First-principles data

- Ba2Sb2O7 (space group Imma): r2SCAN meta-GGA lowest optical phonon at the zone centre (negative if imaginary) 41.97 cm⁻¹